Simulation summary

[r2SCAN] A-type praseodymium sesquioxide: specific heat cv at 298 K = 0.318 J/(g K)